Within r2SCAN with the RPA's correction, a neutral Pd vacancy in Pd3Hg [I4/mmm] is found to have an energy of a vacancy of Pd with the RPA's correction of 1.25 eV.